DFT results

PBE0 predicts that Y replacing Hf next to Sn replacing Hf in monoclinic HfO2 has a transition level above valence band (+1/0) of 0.62 eV, a transition level above valence band (0/-1) of 1.01 eV and a transition level above valence band (-1/-3) of 5.16 eV.
DD-RSH-CAM predicts that a Li-on-Ge antisite defect in orthorhombic Li2GeO3 [Cmc21] has a transition level above valence band (0/-1) of 4.92 eV, a transition level below conduction band (0/-1) of 3.18 eV, a transition level above valence band (-1/-2) of 6.25 eV and a transition level below conduction band (-1/-2) of 1.85 eV.
r2SCAN with HSE06 band edges predicts that interstitial Ta in wolframite-type TaScO4 [P2/c] has a transition level above valence band (+2/+1) of 3.96 eV, a transition level below conduction band (+2/+1) of 1.85 eV, a transition level above valence band (+1/0) of 4.48 eV, a transition level below conduction band (+1/0) of 1.32 eV, a transition level above valence band (0/-1) of 4.69 eV and a transition level below conduction band (0/-1) of 1.11 eV.
HSE06 gives a Bi monovacancy in monoclinic Bi2Sr2O2Se3 [C2/m] a transition level above valence band (-1/-3) of 0.69 eV and a transition level below conduction band (-1/-3) of 0.99 eV.
HSE06 predicts that a N-on-Ga antisite defect in orthorhombic GaMg2PN4 [Pmn21] has a transition level above valence band (+2/+1) of 0.59 eV, a transition level below conduction band (+2/+1) of 3.46 eV, a transition level above valence band (+1/0) of 1.13 eV and a transition level below conduction band (+1/0) of 2.92 eV.
HSE06 gives Sc replacing Mg in antifluorite Mg2Si (remark: further charges may be stable) a transition level above valence band (+1/0) of 0.56 eV and a transition level below conduction band (+1/0) of 0.00 eV.
HSE06 predicts that B on Si's site next to B on Si's site in Si2N2O [Cmc21] (remark: the host may rearrange around B_Si–B_Si(+1); the host may rearrange around B_Si–B_Si(0)) has a transition level above valence band (+1/0) of 1.08 eV and a transition level below conduction band (+1/0) of 5.53 eV.
r2SCAN with HSE06 band edges gives O vacancy in Dy2OS2 [P21/c] (remark: further charges may be stable; 4f levels left out) a transition level above valence band (+2/+1) of 1.76 eV, a transition level below conduction band (+2/+1) of 1.78 eV, a transition level above valence band (+1/0) of 2.62 eV and a transition level below conduction band (+1/0) of 0.93 eV.
HSE06 predicts that a Ge monovacancy next to Sb replacing Ge in rutile GeO2 [P42/mnm] (remark: the host may rearrange around Sb_Ge–v_Ge(+1); the host may rearrange around Sb_Ge–v_Ge(0)) has a transition level above valence band (+1/0) of 1.28 eV and a transition level below conduction band (+1/0) of 2.46 eV.
HSE06 gives La replacing Ca in rhombohedral CaSiB2O6 [R-3] a transition level above valence band (-2/-3) of 7.44 eV and a transition level below conduction band (-2/-3) of 0.41 eV.
HSE06 gives Nb replacing W in rhombohedral W2Ag3Na3O6F6 [R-3] (remark: further charges may be stable) a transition level above valence band (0/-1) of 0.90 eV and a transition level below conduction band (0/-1) of 3.12 eV.
HSE06 gives a S monovacancy in trigonal Zn2Sr2O2SeS [P3m1] a transition level above valence band (+2/0) of 1.64 eV, a transition level below conduction band (+2/0) of 1.46 eV, a transition level above valence band (0/-1) of 2.88 eV and a transition level below conduction band (0/-1) of 0.22 eV.
HSE06 predicts that F replacing S in tetragonal CuLaOS [P4/nmm] has a transition level above valence band (+1/-1) of 1.53 eV and a transition level below conduction band (+1/-1) of 1.37 eV.
HSE06 gives In replacing Cd in monoclinic AlCdAgTe3 [Cm] (remark: further charges may be stable) a transition level above valence band (+1/-1) of 1.28 eV and a transition level below conduction band (+1/-1) of 0.05 eV.
HSE06 gives an O monovacancy next to an O monovacancy in monoclinic ZrO2 a transition level above valence band (+1/0) of 4.05 eV, a transition level below conduction band (+1/0) of 1.16 eV, a transition level above valence band (0/-1) of 4.75 eV, a transition level below conduction band (0/-1) of 0.46 eV, a transition level above valence band (-1/-2) of 5.02 eV and a transition level below conduction band (-1/-2) of 0.19 eV.
HSE06 gives interstitial F in monoclinic YOF [P21/c] (remark: further charges may be stable) a transition level above valence band (0/-1) of 0.76 eV and a transition level below conduction band (0/-1) of 5.89 eV.